compound & space group & system & method & remark & result \\
\hline
Hf2TiN & Immm & - & PBEsol + spin-orbit coupling & - & resistivity ρ$_{a}$ at T = 300 K 18 μΩ cm; ρ (I ∥ b) at 300 K 44 μΩ cm; resistivity ρ$_{c}$ at T = 300 K 38 μΩ cm \\
CsDyGeI$_{6}$ & P312, no. 149 & - & r2SCAN+rVV10 & - & K/G 2.85; longitudinal wave speed c$_{L}$ 1.93 km s⁻¹; transverse speed of sound 0.94 km s⁻¹; v$_{m}$ 1.06 km s⁻¹; θ$_{D}$ 87 K; minimum lattice contribution to the thermal conductivity 0.16 W/(m K) \\
Co2ZrGe & Fm-3m & - & r²SCAN & - & absorptive part of the interband relative permittivity at 0.5 eV 8.4; absorptive part of the interband relative permittivity at 0.75 eV 6.9; absorptive part of the interband relative permittivity at 1 eV 8.7; absorptive part of the interband relative permittivity at 1.25 eV 8.7; absorptive part of the interband relative permittivity at 1.5 eV 7.7; absorptive part of the interband relative permittivity at 2 eV 13 \\
amorphous Sc–O (40 at.% Sc and 60 at.% O) & - & N at an interstitial site, average over sites & HSE & this method missed its lab check; a learned potential made the glass & vertical transition level (-1 → 0) relative to the valence band maximum 1.04 eV; vertical CTL (-1 → 0) depth from the CBM 4.42 eV; vertical transition level (-2 → -1) relative to the valence band maximum 0.81 eV; vertical CTL (-2 → -1) depth from the CBM 4.65 eV; vertical transition level (-2 → -3) relative to the valence band maximum 4.21 eV; vertical CTL (-2 → -3) depth from the CBM 1.25 eV \\
amorphous Ga$_{0.14}$Si$_{0.06}$Te$_{0.8}$ & - & - & r2SCAN+rVV10 & a learned potential made the glass & mass density 5.346 g/cm^3; tensile modulus 20.544 GPa; mean coordination number ⟨r⟩ 2.657; average nearest-neighbor bond length 2.706 angstrom; per-atom formation energy -0.042 eV atom⁻¹ \\
La5AuTe4 & I4/m & - & r2SCAN+rVV10 & - & first-neighbor distance r(La–Au) 3.07 angstrom; first-neighbor distance r(La–Te) 3.22 angstrom \\
Nb2P4O15 & P21 & S on O's site, site 2a at 0.16 0.21 0.32 & r2SCAN with HSE06 band edges & further charges may be stable & no. of unpaired e⁻ (charge +4) 2; no. of unpaired e⁻ (charge +3) 1; no. of unpaired e⁻ (charge +2) 0.00; no. of unpaired e⁻ (charge 0) 0.00 \\
CaCoAuSiGe & P-4m2, no. 115 & superlattice period 4 + 4 & GGA-PBEsol & - & ρ 7.689 g/cm^3; mean NN distance 2.570 angstrom; unit-cell parameter a 4.086 angstrom; lattice parameter c 20.53 angstrom; mean bond length at the Si site for 5-fold coordination 2.410 angstrom; mean bond length at the Ge site for 5-fold coordination 2.481 angstrom \\
CoHf$_{3}$S$_{6}$ & R-3, no. 148 & - & r²SCAN & - & Co 3d partial density of states at the Fermi level per eV per Co atom 0.32; Hf 5d partial density of states at the Fermi level per eV per Hf atom 0.66; S 3p partial density of states at the Fermi level per eV per S atom 0.087 \\
Zn4SSe2Te & P3m1 & - & GGA-PBEsol & - & direction-averaged hole mass m$_{h}$ (harmonic mean) 0.254 m0; Hill-averaged shear modulus G$_{H}$ 27.58 GPa; isotropic Young's modulus in the Voigt–Reuss–Hill (VRH) scheme 72.10 GPa; elastic stiffness coefficient c$_{11}$ 100.9 GPa; elastic stiffness coefficient c$_{12}$ 45.90 GPa \\
Y$_{3}$PtAl$_{3}$Si$_{2}$ & P-62m, no. 189 & - & r²SCAN & - & unscreened Drude plasma energy 3.22 eV; minimum unscreened ħω_p over polarizations 2.87 eV; lowest plasmon energy 15.21 eV; fraction of incident sunlight absorbed by an opaque specimen 50 %; daylight transmission at 10 nm thickness 21 %; spectral width of the hyperbolic regime 0.00 eV \\
HfZr$_{2}$NiAg$_{2}$Al$_{3}$ & Amm2, no. 38 & - & r²SCAN & - & C$_{abs}$/V of a small sphere in water (400–700 nm) 15 μm²/μm³; C$_{abs}$/V of a small sphere in water (700–1350 nm) 5.2 μm²/μm³ \\
SbTeBr & P3m1, no. 156 & - & r2SCAN+D3(BJ) & - & V/N 33.2 Å3/atom \\
Li$_{3}$Sc$_{3}$ZrS$_{8}$ & R-3m, no. 166 & - & HSE & - & theoretical smallest direct band-gap energy E$_{g}$,dir 2.22 eV; theoretical band-gap energy (incl. SOC) 2.18 eV \\
TiRhAs & F-43m, no. 216 & 600 K & r²SCAN & - & median free path of the heat carriers 32 nm; median group speed of heat-conducting phonon modes 2.7 km s⁻¹; median relaxation time of heat-carrying phonons 9.7 ps \\
amorphous Ag$_{0.21}$As$_{0.34}$Se$_{0.23}$S$_{0.22}$ & - & - & r2SCAN+rVV10 & a learned potential made the glass & mass density 5.164 g/cm^3; tensile modulus 28.067 GPa; mean coordination number ⟨r⟩ 3.547; average nearest-neighbor bond length 2.548 angstrom; per-atom formation energy -0.031 eV atom⁻¹ \\